Simulation summary

At the r2SCAN+rVV10 level, SrHfSb$_2$ [R$\bar{3}$m] shows an imaginary part of the interband dielectric function at 0.5 eV of 2.1, an imaginary part of the interband dielectric function at 0.75 eV of 2.9, an imaginary part of the interband dielectric function at 1 eV of 20, an imaginary part of the interband dielectric function at 1.25 eV of 21, an imaginary part of the interband dielectric function at 1.5 eV of 19 and an imaginary part of the interband dielectric function at 2 eV of 9.4.
According to r2SCAN, Mo2N [Pbcn] has an imaginary part of the interband dielectric function at 0.5 eV of 108, an imaginary part of the interband dielectric function at 0.75 eV of 75, an imaginary part of the interband dielectric function at 1 eV of 51, an imaginary part of the interband dielectric function at 1.25 eV of 41, an imaginary part of the interband dielectric function at 1.5 eV of 36 and an imaginary part of the interband dielectric function at 2 eV of 27.
At the r2SCAN level, CoGa$_3$ [Cmcm] shows an imaginary part of the interband dielectric function at 0.5 eV of 23, an imaginary part of the interband dielectric function at 0.75 eV of 40, an imaginary part of the interband dielectric function at 1 eV of 33, an imaginary part of the interband dielectric function at 1.25 eV of 34, an imaginary part of the interband dielectric function at 1.5 eV of 28 and an imaginary part of the interband dielectric function at 2 eV of 39.
At the r2SCAN level, TiFeCuAl [F$\bar{4}$3m] shows an imaginary part of the interband dielectric function at 0.5 eV of 52, an imaginary part of the interband dielectric function at 0.75 eV of 35, an imaginary part of the interband dielectric function at 1 eV of 28, an imaginary part of the interband dielectric function at 1.25 eV of 22, an imaginary part of the interband dielectric function at 1.5 eV of 20 and an imaginary part of the interband dielectric function at 2 eV of 17.
According to r2SCAN, LaAgSn [P63mc] has an imaginary part of the interband dielectric function at 3 eV of 10 and an imaginary part of the interband dielectric function at 5 eV of 7.7.
According to r2SCAN, TaCoCuAl [F$\bar{4}$3m] has an imaginary part of the interband dielectric function at 3 eV of 15 and an imaginary part of the interband dielectric function at 5 eV of 14.
At the r2SCAN level, antiperovskite La$_3$AlC shows an imaginary part of the interband dielectric function at 3 eV of 9.5 and an imaginary part of the interband dielectric function at 5 eV of 7.5.
At the r2SCAN level, LiYbS2 [R-3m] shows an imaginary part of the interband dielectric function at 3 eV of 0.44 and an imaginary part of the interband dielectric function at 5 eV of 4.0.
According to r2SCAN, Am$_3$Si$_4$ [Immm] has an imaginary part of the interband dielectric function at 3 eV of 12 and an imaginary part of the interband dielectric function at 5 eV of 10.
At the r2SCAN level, HfTa$_5$B$_4$ [P4/m] shows an imaginary part of the interband dielectric function at 3 eV of 16 and an imaginary part of the interband dielectric function at 5 eV of 12.
At the r2SCAN level, Pd$_2$HfSb [P6$_3$/mmc] shows an imaginary part of the interband dielectric function at 0.5 eV of 13, an imaginary part of the interband dielectric function at 0.75 eV of 21, an imaginary part of the interband dielectric function at 1 eV of 28, an imaginary part of the interband dielectric function at 1.25 eV of 17, an imaginary part of the interband dielectric function at 1.5 eV of 14 and an imaginary part of the interband dielectric function at 2 eV of 19.
At the r2SCAN level, YZr$_2$InN [P4/mmm] shows an imaginary part of the interband dielectric function at 3 eV of 14 and an imaginary part of the interband dielectric function at 5 eV of 7.0.
At the r2SCAN level, Mg$_5$GaSn [P4/mmm] shows an imaginary part of the interband dielectric function at 3 eV of 15 and an imaginary part of the interband dielectric function at 5 eV of 2.1.
According to r2SCAN, HoRh$_6$Ge$_4$ [P$\bar{6}$m2] has an imaginary part of the interband dielectric function at 0.5 eV of 40, an imaginary part of the interband dielectric function at 0.75 eV of 42, an imaginary part of the interband dielectric function at 1 eV of 36, an imaginary part of the interband dielectric function at 1.25 eV of 32, an imaginary part of the interband dielectric function at 1.5 eV of 26 and an imaginary part of the interband dielectric function at 2 eV of 20.
At the r2SCAN level, La$_2$Rh$_5$Cu$_2$Sb [P4/mbm] shows an imaginary part of the interband dielectric function at 0.5 eV of 56, an imaginary part of the interband dielectric function at 0.75 eV of 34, an imaginary part of the interband dielectric function at 1 eV of 31, an imaginary part of the interband dielectric function at 1.25 eV of 28, an imaginary part of the interband dielectric function at 1.5 eV of 25 and an imaginary part of the interband dielectric function at 2 eV of 20.
At the r2SCAN level, SrCa$_2$ [I4/mmm] shows an imaginary part of the interband dielectric function at 3 eV of 1.7 and an imaginary part of the interband dielectric function at 5 eV of 2.3.
According to r2SCAN, Pd$_6$SbAs$_2$ [C2/m] has an imaginary part of the interband dielectric function at 0.5 eV of 102, an imaginary part of the interband dielectric function at 0.75 eV of 60, an imaginary part of the interband dielectric function at 1 eV of 46, an imaginary part of the interband dielectric function at 1.25 eV of 39, an imaginary part of the interband dielectric function at 1.5 eV of 28 and an imaginary part of the interband dielectric function at 2 eV of 19.
At the r2SCAN level, Sc4RuRh3 [Pmmm] shows an imaginary part of the interband dielectric function at 0.5 eV of 70, an imaginary part of the interband dielectric function at 0.75 eV of 57, an imaginary part of the interband dielectric function at 1 eV of 43, an imaginary part of the interband dielectric function at 1.25 eV of 27, an imaginary part of the interband dielectric function at 1.5 eV of 19 and an imaginary part of the interband dielectric function at 2 eV of 10.
At the r2SCAN level, Mg4Au2Sn [R-3m] shows an imaginary part of the interband dielectric function at 0.5 eV of 66, an imaginary part of the interband dielectric function at 0.75 eV of 78, an imaginary part of the interband dielectric function at 1 eV of 47, an imaginary part of the interband dielectric function at 1.25 eV of 44, an imaginary part of the interband dielectric function at 1.5 eV of 32 and an imaginary part of the interband dielectric function at 2 eV of 27.
At the r2SCAN level, SrRhCuAs$_2$ [I$\bar{4}$m2] shows an imaginary part of the interband dielectric function at 3 eV of 9.0 and an imaginary part of the interband dielectric function at 5 eV of 6.9.
According to r2SCAN, BaCu$_2$Sb$_2$ [C2/m] has an imaginary part of the interband dielectric function at 3 eV of 13 and an imaginary part of the interband dielectric function at 5 eV of 7.7.
At the r2SCAN+rVV10 level, AsTeSe$_3$ [P2$_1$/m] shows an imaginary part of the interband dielectric function at 3 eV of 21 and an imaginary part of the interband dielectric function at 5 eV of 4.5.
According to r2SCAN, Sc$_2$CrAgC [P4/mmm] has an imaginary part of the interband dielectric function at 0.5 eV of 31, an imaginary part of the interband dielectric function at 0.75 eV of 25, an imaginary part of the interband dielectric function at 1 eV of 21, an imaginary part of the interband dielectric function at 1.25 eV of 19, an imaginary part of the interband dielectric function at 1.5 eV of 18 and an imaginary part of the interband dielectric function at 2 eV of 13.
According to r2SCAN, LaPd$_9$Sn$_2$ [P4/mmm] has an imaginary part of the interband dielectric function at 3 eV of 12 and an imaginary part of the interband dielectric function at 5 eV of 8.3.
At the r2SCAN+rVV10 level, AuSn$_3$Te$_4$ [R3m] shows an imaginary part of the interband dielectric function at 3 eV of 19 and an imaginary part of the interband dielectric function at 5 eV of 4.5.
According to r2SCAN, Mg$_8$Ag$_2$Sn [Imm2] has an imaginary part of the interband dielectric function at 0.5 eV of 96, an imaginary part of the interband dielectric function at 0.75 eV of 63, an imaginary part of the interband dielectric function at 1 eV of 49, an imaginary part of the interband dielectric function at 1.25 eV of 49, an imaginary part of the interband dielectric function at 1.5 eV of 40 and an imaginary part of the interband dielectric function at 2 eV of 25.
At the r2SCAN level, CaLaPt4In2 [P-6m2] shows an imaginary part of the interband dielectric function at 3 eV of 9.5 and an imaginary part of the interband dielectric function at 5 eV of 6.7.
According to r2SCAN, ordered Zr$_{0.75}$Ti$_{0.25}$Ru [Pmmm] has an imaginary part of the interband dielectric function at 3 eV of 23 and an imaginary part of the interband dielectric function at 5 eV of 16.
At the r2SCAN level, Ca$_3$Ni$_2$Rh$_2$As$_4$ [P$\bar{3}$m1] shows an imaginary part of the interband dielectric function at 3 eV of 6.1 and an imaginary part of the interband dielectric function at 5 eV of 5.8.
At the r2SCAN level, La$_{12}$SnSi$_6$ [Im$\bar{3}$] shows an imaginary part of the interband dielectric function at 0.5 eV of 38, an imaginary part of the interband dielectric function at 0.75 eV of 42, an imaginary part of the interband dielectric function at 1 eV of 32, an imaginary part of the interband dielectric function at 1.25 eV of 28, an imaginary part of the interband dielectric function at 1.5 eV of 28 and an imaginary part of the interband dielectric function at 2 eV of 21.
At the r2SCAN level, Ba$_5$CaMg$_6$ [Immm] shows an imaginary part of the interband dielectric function at 3 eV of 6.6 and an imaginary part of the interband dielectric function at 5 eV of 2.1.
According to r2SCAN, Ba$_3$Pd$_4$Si$_4$ [Immm] has an imaginary part of the interband dielectric function at 3 eV of 6.1 and an imaginary part of the interband dielectric function at 5 eV of 5.6.